## AgMnF6 (P-1)
r2SCAN+U results
cell volume: 101.5 Å³
number of atoms in the cell: 8
volume per atom: 12.69 Å³

## Ga₂AlP₂N (No. 8)
r²SCAN results
cell volume (Z = 2): 202.0 Å³
volume per atom: 16.84 Å³

## SrScZn₂Ga₂ intermetallic (No. 164)
HISS results
cell volume: 126.8 Å³
number of atoms in the cell: 6

## ZrRhNiZn (F-43m)
GGA-PBEsol results
cell volume (16 atoms): 231.7 Å³

## Co9Cu5 (P3m1)
MEAM (force field) results
cell volume: 159.6 Å³
number of atoms in the cell: 14

## B1 ZnO
GGA-PBEsol results
cell volume: 78.09 Å³
number of formula units Z: 4
volume per atom: 9.761 Å³

## Ag₂CuAl intermetallic (No. 156)
r²SCAN results
cell volume: 61.60 Å³
number of atoms in the cell: 4
volume per atom: 15.40 Å³

## Ta₆CN₅ (No. 155)
DFT-LDA results
cell volume (hexagonal axes, Z = 3): 378.7 Å³
volume per atom: 10.52 Å³

## MgLu2IrO6 (R-3)
SevenNet-l3i5 (machine-learned potential) results
cell volume (hexagonal axes): 362.3 Å³
number of atoms in the cell: 30

## CdPbCl₆ (cadmium lead chloride) (No. 148)
GGA-PBEsol results
cell volume (hexagonal axes, 24 atoms): 608.5 Å³

## AgGaTe₂ (silver gallium telluride) (No. 122)
SCAN results
cell volume (Z = 4): 482.6 Å³
volume per atom: 30.16 Å³

## Mg₄S₂SeTe (No. 6)
r²SCAN results
cell volume (8 atoms): 208.3 Å³

## SrCaMg₄O₆ (strontium calcium magnesium oxide) (No. 12)
HSE results
cell volume: 283.5 Å³
number of atoms in the cell: 24

## Nb₃C (niobium carbide) (No. 63)
HSE results
cell volume: 228.4 Å³
number of atoms in the cell: 16

## wolframite InTaO₄ (No. 13)
B3LYP results
cell volume: 148.7 Å³
number of atoms in the cell: 12
volume per atom: 12.39 Å³

## Ti₃C₂Cr (No. 194)
PET-OMat-S (machine-learned potential) results
cell volume: 145.1 Å³
number of atoms in the cell: 12
volume per atom: 12.09 Å³

## Nb₂PtNi₃ intermetallic (No. 25)
PET-OMat-S (machine-learned potential) results
cell volume (Z = 1): 83.78 Å³

## SnCoPF (P4/mmm)
LDA+U results
cell volume (4 atoms): 65.26 Å³

## C₅H₉Br₄Hg₂NO₂ (No. 1)
HSE06+D3 results
cell volume (Z = 2): 697.0 Å³

## IrPtGe2 (P21/m)
GGA-PBEsol results
cell volume: 126.1 Å³
number of atoms in the cell: 8
volume per atom: 15.76 Å³

## BiSeCl (No. 11)
DFT-LDA results
cell volume (Z = 2): 169.0 Å³

## Fe₂Co₃Pd₄ intermetallic (No. 12)
GGA-PBEsol results
cell volume (18 atoms): 228.3 Å³

## Li₂IrSi₃ (lithium iridium silicide) (No. 194)
GGA-PBE results
cell volume (Z = 2): 172.2 Å³
volume per atom: 14.35 Å³

## Mn₃FeGaS₆ (manganese iron gallium sulfide) (No. 156)
r²SCAN results
cell volume: 212.4 Å³
number of atoms in the cell: 11